Calculated properties

rhombohedral Ba2AgP (R-3m)
functional: DFT (PBEsol)
volume of the unit cell (hexagonal axes, Z = 3): 439.1 Å³

rhombohedral sodium metaphosphate (R-3c)
functional: DFT (r2SCAN)
volume of the unit cell (hexagonal axes, Z = 6): 398.3 Å³
volume per atom: 13.28 Å³

orthorhombic Na2Te3 (Cmce)
functional: DFT (PBEsol)
volume of the unit cell: 605.1 Å³
number of atoms in the cell: 20
volume per atom: 30.26 Å³

monoclinic Ba5Mg (C2/m)
functional: PET-OMat-S (machine-learned potential)
volume of the unit cell: 680.4 Å³
number of formula units Z: 2

hexagonal NaBeAs (P63/mmc)
functional: HSEsol
volume of the unit cell (6 atoms): 110.3 Å³
volume per atom: 18.38 Å³

antiperovskite Ca3PbO
functional: DFT-LDA
volume of the unit cell: 106.1 Å³
number of formula units Z: 1

monoclinic Bi2S2Te (Cm)
functional: MACE-MPA-0+D3(BJ) (machine-learned potential)
volume of the unit cell: 282.7 Å³
number of atoms in the cell: 10

hexagonal CPN3 (P63/mmc)
functional: r²SCAN+rVV10
volume of the unit cell: 765.0 Å³
number of atoms in the cell: 60

monoclinic MoSeTe (Pm)
functional: optB88-vdW
volume of the unit cell (12 atoms): 293.5 Å³

monoclinic CrSb2S4Br (C2/m)
functional: DFT (r2SCAN)
volume of the unit cell: 384.0 Å³
number of atoms in the cell: 16

tetragonal CaBiO2I (I4mm)
functional: SOGGA11
volume of the unit cell: 215.5 Å³
number of atoms in the cell: 10

orthorhombic Nb2WCo4Ag (Pmmm)
functional: PET-OMat-S (machine-learned potential)
volume of the unit cell (Z = 1): 110.5 Å³
volume per atom: 13.81 Å³

orthorhombic Sn3HgS4 (Cmmm)
functional: DFT (r2SCAN)
volume of the unit cell (16 atoms): 376.3 Å³
volume per atom: 23.52 Å³

Zr2SnPtS8 (C2/m)
functional: CHGNet 0.3.0+D3(BJ) (machine-learned potential)
volume of the unit cell: 498.8 Å³
number of atoms in the cell: 24
volume per atom: 20.79 Å³

triclinic Zr8OsRu (P-1)
functional: hybrid DFT (HSE06)
volume of the unit cell: 207.3 Å³
number of formula units Z: 1

hexagonal Cu2HfO3 (P63cm)
functional: DFT (r2SCAN)
volume of the unit cell (24 atoms): 322.1 Å³
volume per atom: 13.42 Å³

monoclinic sodium zirconate (C2/c)
functional: SevenNet-l3i5 (machine-learned potential)
volume of the unit cell (24 atoms): 372.9 Å³

AgAu4In (C2)
functional: DFT (PBEsol)
volume of the unit cell: 210.2 Å³
number of atoms in the cell: 12

tetragonal MgZrSb (P4/nmm)
functional: PET-OMAD-S (machine-learned potential)
volume of the unit cell (Z = 2): 136.4 Å³

rhombohedral strontium arsenate (R-3m)
functional: DFT (r2SCAN)
volume of the unit cell (hexagonal axes, 39 atoms): 542.5 Å³

L12 Pd3Fe
functional: DFT (PBE)
volume of the unit cell: 58.73 Å³
number of atoms in the cell: 4

orthorhombic ordered Mg0.5Zn0.5Se (Aem2)
functional: DFT (PBEsol)
remark: doubtful: it relaxed to a cell whose proportions differ from the given one's by over 8%
volume of the unit cell: 775.6 Å³
number of atoms in the cell: 32

EuAuSb (P63/mmc)
functional: DFT (r2SCAN)
volume of the unit cell: 161.5 Å³
number of formula units Z: 2

tetragonal Pd4Se (P-421c)
functional: PET-MAD-S 1.6 (machine-learned potential)
volume of the unit cell (10 atoms): 159.2 Å³